Calculated properties

According to DFT-r2SCAN, V4ZnC2P (space group P-6m2) has a cell volume V (Z = 1) of 91.74 Å³.
According to MACE-MPA-0 (machine-learned potential), Zn2La3YO8 (space group Amm2) has a unit cell volume of 384.6 Å³, a number of formula units Z of 2 and a volume per atom of 13.73 Å³.
At the r2SCAN+rVV10 level, TlSbSe2 (space group P-1) shows a volume of the conventional unit cell (16 atoms) of 469.6 Å³.
According to DFT-PBE, B2 CoFe (space group Pm-3m) has a unit cell volume of 23.24 Å³ and a number of atoms in the cell of 2.
According to DFT-r2SCAN, Mo2RhNi (space group Pmmm) has a cell volume of 55.00 Å³, a number of atoms in the cell of 4 and a volume per atom of 13.75 Å³.
According to DFT-PBE, La2CdSn (space group Amm2) has a cell volume (8 atoms) of 258.5 Å³.
According to DFT-PBEsol, RuPd3Ge2Si2 (space group P4mm) has a unit cell volume of 115.1 Å³ and a number of atoms in the cell of 8.
At the DFT-r2SCAN level, Ti4C3Se (space group R-3m) shows a conventional cell volume (hexagonal axes) of 284.4 Å³ and a number of formula units Z of 3.
At the DFT-r2SCAN level, Rb2Al2H3 (space group Pmma) shows a volume of the conventional unit cell of 358.1 Å³ and a number of formula units Z of 2.
At the DFT (LDA) level, CaCuZn2Se4 (space group I-42m) shows a conventional cell volume of 378.5 Å³ and a number of formula units Z of 2.
According to PET-OMAD-S+D3(BJ) (machine-learned potential), Mg2ZnSi3N6 (space group Cm) has a cell volume V (24 atoms) of 251.8 Å³.
According to r2SCAN+rVV10, BaMgBiI (space group P-3m1) has a volume of the conventional unit cell (Z = 2) of 319.3 Å³.
According to DFT-r2SCAN, Zr6ZnBi2 (space group P-62m) has a volume of the conventional unit cell of 204.8 Å³, a number of formula units Z of 1 and a volume per atom of 22.76 Å³.
According to DFT-r2SCAN, La4RhGe (space group C2/c) has a unit cell volume of 705.1 Å³ and a number of formula units Z of 4.
At the MACE-MPA-0 (machine-learned potential) level, IrCoNiAl3 (space group P3m1) shows a volume of the unit cell (Z = 1) of 75.75 Å³ and a volume per atom of 12.62 Å³.
According to r2SCAN0, Sr5Bi2O2 (space group P4/mmm) has a conventional cell volume of 258.3 Å³, a number of formula units Z of 1 and a volume per atom of 28.70 Å³.
At the DFT-r2SCAN level, Rh3As2 (space group P21/m) shows a cell volume V (10 atoms) of 176.0 Å³.
At the DFT-r2SCAN level, Rh2Se3 (space group Pbcn) shows a volume of the unit cell of 366.6 Å³ and a number of atoms in the cell of 20.
According to DFT-r2SCAN, BaMg6Au4 (space group P-6m2) has a cell volume V (Z = 1) of 236.9 Å³.
At the DFT-HSE06 level, MgHgZn2TeSe3 (space group Cm) shows a unit cell volume (16 atoms) of 429.4 Å³.
According to DFT-r2SCAN, LaCdGa (space group P63/mmc) has a volume of the unit cell of 154.3 Å³, a number of atoms in the cell of 6 and a volume per atom of 25.71 Å³.
At the DFT-r2SCAN level, RhAg4 (space group I4/m) shows a volume of the unit cell of 164.6 Å³, a number of formula units Z of 2 and a volume per atom of 16.46 Å³.
According to DFT-r2SCAN, BaPdRuGe2 (space group I-4m2) has a unit cell volume of 217.4 Å³ and a number of atoms in the cell of 10.
At the DFT-r2SCAN level, Pa2AuZn3 (space group Fmmm) shows a unit-cell volume of 934.6 Å³ and a number of atoms in the cell of 48.